{"formula": "tetragonal Sc4SbTe4", "sg": "I4/m", "xc": "r2SCAN+rVV10", "unit cell volume (Z = 2) [Å³]": 495.4}
{"formula": "monoclinic InYCa2Te5", "sg": "P21", "xc": "PET-OMAD-S (machine-learned potential)", "unit cell volume (18 atoms) [Å³]": 558.5, "volume per atom [Å³]": 31.03}
{"formula": "rhombohedral HgCdSe2", "sg": "R-3m", "xc": "HSE12s+SOC", "unit cell volume (hexagonal axes) [Å³]": 278.5, "number of formula units Z": 3}
{"formula": "cubic Cs2SiF6", "sg": "Fm-3m", "xc": "MS2", "unit cell volume (36 atoms) [Å³]": 705.1}